compound & space group & functional & remark & result \\
\hline
Co$_3$GeRuSi$_3$ & R3, rhombohedral & PBEsol & - & unit cell volume (hexagonal axes, 24 atoms) 276.5 Å³ \\
CCo$_3$Ni$_3$ & P$\bar{3}$1m, trigonal & r2SCAN & - & volume of the conventional unit cell 142.0 Å³; number of formula units Z 2 \\
ordered Hg$_{0.75}$Zn$_{0.25}$S & Cm, monoclinic & Stillinger-Weber (force field) & - & unit cell volume 379.2 Å³; number of atoms in the cell 16 \\
Co$_5$Ga$_2$Sm$_2$ & R$\bar{3}$m, rhombohedral & r2SCAN & - & unit cell volume (hexagonal axes) 830.0 Å³; number of formula units Z 6 \\
theta-Al$_2$Cu & - & r2SCAN & - & volume of the conventional unit cell 172.5 Å³; number of atoms in the cell 12 \\
CuAu-ordered GaInP$_2$ & - & r2SCAN & - & cell volume V 91.48 Å³; number of formula units Z 1 \\
TaNiCuZn & F-43m & r2SCAN-L & - & unit cell volume 213.7 Å³; number of formula units Z 4 \\
GePtTe & Pmn2$_1$, orthorhombic & r2SCAN & - & unit cell volume (Z = 2) 129.7 Å³ \\
Cu2PSe4F & Fmm2 & r2SCAN+rVV10 & - & cell volume (Z = 20) 3421 Å³ \\
SrMg31Ge16 & I-43m & B3LYP & - & unit cell volume (96 atoms) 2159 Å³ \\
HfTaTi2Si4 & Pmmm & rev-vdW-DF2 & - & volume of the unit cell 124.6 Å³; number of formula units Z 1 \\
Cs$_3$Mg$_3$O$_{16}$VW$_3$ & R3c, rhombohedral & r2SCAN+U & - & cell volume V (hexagonal axes) 2788 Å³; number of atoms in the cell 156; volume per atom 17.87 Å³ \\
PtAg2 & P-3m1 & EAM (force field) & - & volume of the unit cell 47.53 Å³; number of atoms in the cell 3; volume per atom 15.84 Å³ \\
MoPNSe3 & C2/m & r2SCAN+rVV10 & - & unit cell volume (Z = 24) 2910 Å³ \\
MgNbNi$_4$ & F$\bar{4}$3m, cubic & r2SCAN & - & unit cell volume 301.7 Å³; number of formula units Z 4 \\
CaCuOS & Pmmm, orthorhombic & PBE & - & cell volume (Z = 1) 67.11 Å³; volume per atom 16.78 Å³ \\
NbS & P$\bar{6}$m2, hexagonal & PBEsol & - & volume of the unit cell (2 atoms) 30.28 Å³ \\
I$_{12}$La$_6$NaOs & R$\bar{3}$, rhombohedral & r2SCAN+rVV10 & - & conventional cell volume (hexagonal axes) 2480 Å³; number of formula units Z 3; volume per atom 41.33 Å³ \\
NaIBr2 & C2/m & vdW-DF3-opt1 & - & unit cell volume 282.9 Å³; number of atoms in the cell 8 \\
Ge$_3$SeTe$_2$ & P3m1, trigonal & r2SCAN & - & volume of the conventional unit cell 158.9 Å³; number of atoms in the cell 6 \\
monoclinic CrS & - & HSE06+D3 & D3 may have made this false & unit-cell volume 129.1 Å³; number of atoms in the cell 8 \\
NbRu2Al & Fm-3m & LDA & - & volume of the conventional unit cell (Z = 4) 224.8 Å³ \\
CaLaCrTiO6 & Pc & r2SCAN+U & - & cell volume V (20 atoms) 230.6 Å³; volume per atom 11.53 Å³ \\
GeHfO$_{10}$W$_2$ & Pmm2, orthorhombic & PET-OMat-S (machine-learned potential) & - & conventional cell volume 183.2 Å³; number of atoms in the cell 14 \\